Simulation summary

crystal & space group & theory & remark & result \\
\hline
wurtzite InP & P63mc & DFT-PBEsol & - & unit cell volume 101.5 Å³; number of atoms in the cell 4; volume per atom 25.38 Å³ \\
TiNb2Cd & P42/mmc & DFT-r2SCAN & - & unit cell volume (8 atoms) 145.3 Å³ \\
Y$_2$NI$_2$ & P$\bar{3}$m1, trigonal & r2SCAN+rVV10 & - & unit cell volume (5 atoms) 127.3 Å³ \\
Pb$_2$SiGe$_3$ & P3m1, trigonal & DFT-PBE & - & unit cell volume 340.6 Å³; number of formula units Z 2 \\
Pb$_2$TiTcO$_6$ & Amm2, orthorhombic & r2SCAN+U & - & unit cell volume 251.6 Å³; number of formula units Z 2 \\
EuMg2Bi2 & P-3m1 & SevenNet-l3i5 (machine-learned potential) & - & unit cell volume (5 atoms) 159.7 Å³; volume per atom 31.94 Å³ \\
Mg$_3$AsN & R$\bar{3}$c, rhombohedral & DFT-r2SCAN & - & unit cell volume (hexagonal axes) 446.4 Å³; number of formula units Z 6 \\
SnPtS$_4$ & Imma, orthorhombic & SCAN & - & unit cell volume 527.7 Å³; number of atoms in the cell 24; volume per atom 21.99 Å³ \\
Mn$_3$Fe$_2$Pd & P3m1, trigonal & DFT-r2SCAN & not the ground state & unit cell volume (6 atoms) 85.26 Å³ \\
yellow InI$_3$ & - & rev-vdW-DF2 & - & unit cell volume 685.8 Å³; number of atoms in the cell 16 \\
ScHI2 & R3m & PET-OMat-S+D3(BJ) (machine-learned potential) & - & unit cell volume (hexagonal axes, Z = 3) 275.0 Å³ \\
CuHg$_2$InSe$_4$ & I$\bar{4}$2m, tetragonal & N12 & - & unit cell volume (Z = 2) 429.0 Å³; volume per atom 26.81 Å³ \\
RuRh$_3$ & I4/mmm, tetragonal & PET-OMAD-S (machine-learned potential) & - & unit cell volume (16 atoms) 215.0 Å³ \\
NbSe & P$\bar{6}$m2, hexagonal & DFT-r2SCAN & - & unit cell volume (Z = 1) 35.70 Å³ \\
Tl2ScGaSe4 & P2/m & DFT-r2SCAN & - & unit cell volume 433.0 Å³; number of atoms in the cell 16; volume per atom 27.06 Å³ \\
PtRhCo2 & P2/m & DFT-PBEsol & - & unit cell volume (4 atoms) 52.07 Å³ \\
Ti$_{24}$N$_{31}$ & C2/m, monoclinic & DFT-r2SCAN & - & unit cell volume 1153 Å³; number of atoms in the cell 110; volume per atom 10.48 Å³ \\
Sn$_2$CrTe$_2$F$_2$ & P$\bar{4}$m2, tetragonal & DFT-PBEsol & not the ground state & unit cell volume (7 atoms) 155.8 Å³ \\
ZnTiF$_6$ & Fm$\bar{3}$m, cubic & SevenNet-0 (machine-learned potential) & - & unit cell volume (32 atoms) 487.2 Å³; volume per atom 15.23 Å³ \\
half-Heusler HfPtPb & - & DFT-r2SCAN & - & unit cell volume (12 atoms) 265.6 Å³; volume per atom 22.14 Å³ \\
beta-SrCN$_2$ & R$\bar{3}$m, rhombohedral & DFT-HSE06 & - & unit cell volume (hexagonal axes, Z = 3) 207.0 Å³ \\
delafossite AgAlO$_2$ & R$\bar{3}$m, rhombohedral & DFT-r2SCAN & - & unit cell volume (hexagonal axes, 12 atoms) 132.1 Å³; volume per atom 11.01 Å³ \\
MnNi$_6$CuH$_2$ & Fm$\bar{3}$m, cubic & DFT-r2SCAN & - & unit cell volume 368.0 Å³; number of atoms in the cell 40 \\
MnP-type RhAs & - & DFT-r2SCAN & - & unit cell volume (Z = 4) 124.8 Å³ \\